{"formula": "TiNbFe4", "sg": "P-3m1", "xc": "SevenNet-0 (machine-learned potential)", "conventional cell volume [Å³]": 153.1, "number of formula units Z": 2}